{"compound": "ZrTaCSi", "space_group": "P4/mmm, tetragonal", "method": "PBE", "cell volume [Å³]": 60.51, "number of formula units Z": 1}
{"compound": "VWO5", "space_group": "I4mm, tetragonal", "method": "PET-OMat-S (machine-learned potential)", "cell volume [Å³]": 245.3, "number of formula units Z": 2, "volume per atom [Å³]": 17.52}
{"compound": "La3Y3Zn3Mg2Al", "space_group": "Imm2", "method": "MACE-MPA-0 (machine-learned potential)", "cell volume (24 atoms) [Å³]": 632.9}
{"compound": "NaLi2Y3S6", "space_group": "C2/m, monoclinic", "method": "PBEsol", "cell volume (Z = 2) [Å³]": 492.2}
{"compound": "tetragonal CsAuI3 perovskite", "space_group": "I4/mmm, tetragonal", "method": "vdW-DF3-opt2", "cell volume (20 atoms) [Å³]": 801.0, "volume per atom [Å³]": 40.05}
{"compound": "HfZr7B4N4", "space_group": "Cm, monoclinic", "method": "PBEsol", "cell volume [Å³]": 401.0, "number of formula units Z": 2, "volume per atom [Å³]": 12.53}
{"compound": "tetradymite-type Bi2Te2Se", "space_group": "R-3m", "method": "PET-OMat-S+D3(BJ) (machine-learned potential)", "cell volume (hexagonal axes) [Å³]": 474.2, "number of formula units Z": 3}
{"compound": "monoclinic CaGe2O5", "method": "r2SCAN+rVV10", "cell volume (32 atoms) [Å³]": 360.8}
{"compound": "CdCl2-type NiI2", "space_group": "R-3m", "method": "vdW-DF-C09", "remark": "not the ground state", "cell volume (hexagonal axes, 9 atoms) [Å³]": 244.2}
{"compound": "V2OSeI2", "space_group": "P4mm, tetragonal", "method": "PBE", "cell volume (6 atoms) [Å³]": 148.2}
{"compound": "Cs2CaS2", "space_group": "Ibam", "method": "OFR2", "cell volume [Å³]": 730.0, "number of formula units Z": 4}
{"compound": "Th3Sb2N2", "space_group": "C2/m, monoclinic", "method": "r2SCAN", "cell volume [Å³]": 348.0, "number of atoms in the cell": 14}
{"compound": "Cu3AgIn", "space_group": "Cm, monoclinic", "method": "HSE06", "cell volume (10 atoms) [Å³]": 150.5, "volume per atom [Å³]": 15.05}
{"compound": "BaMgAg2", "space_group": "R-3m, rhombohedral", "method": "PBEsol", "cell volume (hexagonal axes, Z = 3) [Å³]": 328.6}
{"compound": "Ba2GeSe4", "space_group": "P21/m, monoclinic", "method": "PBE", "cell volume [Å³]": 470.3, "number of formula units Z": 2}
{"compound": "Ag3(SeO4)F", "space_group": "P-43m, cubic", "method": "r2SCAN", "cell volume [Å³]": 132.9, "number of atoms in the cell": 9}